Crystal	Symmetry	Case	Method	Remark	Result	measured
KIrCdH6	R3m	-	vdW-DF3-opt2	-	crystallographic density D_x 5.06 g cm⁻³; energy relative to competing phases -13 meV per atom	-
WRu₂	I4/mmm	-	DFT (PBEsol)	-	volume per atom 14.2 Å³ per atom	-
Li₇Pr₂C	C2/m	-	r²SCAN+rVV10	-	crystallographic density D_x 2.52 g cm⁻³; energy relative to competing phases 15 meV per atom; D(E_F) 0.54 per eV per atom	-
Li4SiO4	R3m	-	hybrid DFT (HSE06)	-	formation enthalpy -2.27 eV/atom	Li4SiO4 (P21/m): formation enthalpy = -543.2 kcal/mol (single crystal, 298 K)
NaCl-type caesium hydride	-	-	DFT (PBE)	-	bulk modulus K 9 GPa	bulk modulus = 8 GPa (NaCl structure)
CaFeO₃ (calcium ferrate(IV))	P2₁/c	-	PBE0	-	calculated minimum vertical gap between the valence and conduction bands 2.29 eV; crystallographic density D_x 4.52 g cm⁻³	-
Cs2MnF5	I4mm	-	r²SCAN+U	the magnetic order is undecided	highest magnetic moment on any atom 3.20 Bohr magnetons; J_s 0.26 T; energy gain of the FM state over the most stable alternative spin configuration 0.0 meV per magnetic atom	-
LuYO₃	P3m1	-	LDA (VWN)	-	direction-averaged hole mass m_h (harmonic mean) 0.847 m0	-
Sr₂AlVO₆	Fm3̄m	temperature: 600	Boltzmann equation in r²SCAN	-	κ_l,avg at T = 600 K (r²SCAN) 4.7 W/m-K; worst-direction phonon thermal conductivity k_ph at 600 K (Boltzmann transport, r2SCAN) 4.67 W/m-K; ratio of κ_L in the most conductive direction to that in the least conductive at 600 K (Boltzmann transport, r²SCAN) 1.00; mean fractional phonon linewidth at T = 600 K from r²SCAN Boltzmann transport calculations 6.0 %; off-diagonal share of the lattice thermal conductivity at 600 K from r2SCAN Boltzmann transport 22 %	-
Ag₂ZrIn	Fm3̄m	-	DFT (r2SCAN)	-	crystallographic density D_x 9.08 g cm⁻³; energy relative to competing phases 60 meV per atom; cohesive energy (E_coh) 3.61 eV/atom; D(E_F) 0.36 per eV per atom	-
Hg₄CdO₅	C2	-	r²SCAN+rVV10	-	formation enthalpy -0.56 eV/atom	-
Cs2AuBi	Cmcm	temperature: 600, doping: 19	scattering in proportion to the density of states in r²SCAN	-	S (n_e = 10¹⁹ cm⁻³, T = 600 K, τ⁻¹ ∝ DOS) -332 μV/K; thermopower at 600 K for 10¹⁹ cm⁻³ hole doping with a scattering rate proportional to the density of states 431 μV/K	-